{"formula": "TaNi3", "sg": "P21/m", "xc": "r2SCAN", "plasma frequency [eV]": 2.74, "rms Fermi velocity [×10⁵ m/s]": 2.80, "resistivity times mean free path [×10⁻¹⁶ Ω m²]": 20.9, "lowest plasma frequency [eV]": 2.11, "highest plasma frequency [eV]": 3.40, "resistivity times mean free path along best axis [×10⁻¹⁶ Ω m²]": 13.9}
{"formula": "PdPtCuZn intermetallic", "sg": "F-43m, cubic", "xc": "r2SCAN", "plasma frequency [eV]": 5.96, "rms Fermi velocity [×10⁵ m/s]": 10.5, "resistivity times mean free path [×10⁻¹⁶ Ω m²]": 14.7}
{"formula": "hafnium rhodium phosphide HfRh2P2", "sg": "P-3m1, trigonal", "xc": "r2SCAN", "plasma frequency [eV]": 4.70, "rms Fermi velocity [×10⁵ m/s]": 5.81, "resistivity times mean free path [×10⁻¹⁶ Ω m²]": 14.1, "lowest plasma frequency [eV]": 4.56, "highest plasma frequency [eV]": 4.97, "resistivity times mean free path along best axis [×10⁻¹⁶ Ω m²]": 12.8}
{"formula": "CrMn2Fe4 intermetallic", "sg": "P1, triclinic", "xc": "r2SCAN", "plasma frequency [eV]": 2.84, "rms Fermi velocity [×10⁵ m/s]": 2.67, "resistivity times mean free path [×10⁻¹⁶ Ω m²]": 19.2, "lowest plasma frequency [eV]": 2.40, "highest plasma frequency [eV]": 3.10, "resistivity times mean free path along best axis [×10⁻¹⁶ Ω m²]": 15.8}
{"formula": "Sc2Ni2Cu", "sg": "Immm", "xc": "r2SCAN", "plasma frequency [eV]": 3.49, "rms Fermi velocity [×10⁵ m/s]": 3.46, "resistivity times mean free path [×10⁻¹⁶ Ω m²]": 15.4, "lowest plasma frequency [eV]": 2.56, "highest plasma frequency [eV]": 4.64, "resistivity times mean free path along best axis [×10⁻¹⁶ Ω m²]": 9.67}
{"formula": "Au2AgAl intermetallic", "sg": "P4/mmm, tetragonal", "xc": "r2SCAN", "plasma frequency [eV]": 7.77, "rms Fermi velocity [×10⁵ m/s]": 12.6, "resistivity times mean free path [×10⁻¹⁶ Ω m²]": 10.5, "lowest plasma frequency [eV]": 7.11, "highest plasma frequency [eV]": 8.08, "resistivity times mean free path along best axis [×10⁻¹⁶ Ω m²]": 9.77}
{"formula": "Ba2Pt4Zn3In intermetallic", "sg": "P-4m2, tetragonal", "xc": "r2SCAN", "plasma frequency [eV]": 4.00, "rms Fermi velocity [×10⁵ m/s]": 5.79, "resistivity times mean free path [×10⁻¹⁶ Ω m²]": 19.3, "lowest plasma frequency [eV]": 2.90, "highest plasma frequency [eV]": 4.45, "resistivity times mean free path along best axis [×10⁻¹⁶ Ω m²]": 15.7}
{"formula": "Ti4W2C3S3", "sg": "C2/c", "xc": "r2SCAN", "plasma frequency [eV]": 2.86, "rms Fermi velocity [×10⁵ m/s]": 3.39, "resistivity times mean free path [×10⁻¹⁶ Ω m²]": 21.5, "lowest plasma frequency [eV]": 2.24, "highest plasma frequency [eV]": 3.15, "resistivity times mean free path along best axis [×10⁻¹⁶ Ω m²]": 18.3}
{"formula": "NiTeSe", "sg": "Pmn21", "xc": "r2SCAN", "plasma frequency [eV]": 0.48, "rms Fermi velocity [×10⁵ m/s]": 1.74, "resistivity times mean free path [×10⁻¹⁶ Ω m²]": 397, "lowest plasma frequency [eV]": 0.43, "highest plasma frequency [eV]": 0.52, "resistivity times mean free path along best axis [×10⁻¹⁶ Ω m²]": 358}
{"formula": "thorium phosphide ThP2", "sg": "Pnma, orthorhombic", "xc": "r2SCAN", "plasma frequency [eV]": 1.04, "rms Fermi velocity [×10⁵ m/s]": 3.11, "resistivity times mean free path [×10⁻¹⁶ Ω m²]": 157, "lowest plasma frequency [eV]": 0.72, "highest plasma frequency [eV]": 1.23, "resistivity times mean free path along best axis [×10⁻¹⁶ Ω m²]": 112}
{"formula": "CaMg11Zn intermetallic", "sg": "C2/m, monoclinic", "xc": "r2SCAN", "plasma frequency [eV]": 4.81, "rms Fermi velocity [×10⁵ m/s]": 7.32, "resistivity times mean free path [×10⁻¹⁶ Ω m²]": 16.6, "lowest plasma frequency [eV]": 4.53, "highest plasma frequency [eV]": 5.31, "resistivity times mean free path along best axis [×10⁻¹⁶ Ω m²]": 14.5}
{"formula": "Zr4C2O", "sg": "C2/m", "xc": "r2SCAN", "plasma frequency [eV]": 3.20, "rms Fermi velocity [×10⁵ m/s]": 4.01, "resistivity times mean free path [×10⁻¹⁶ Ω m²]": 21.1, "lowest plasma frequency [eV]": 2.47, "highest plasma frequency [eV]": 3.64, "resistivity times mean free path along best axis [×10⁻¹⁶ Ω m²]": 16.7}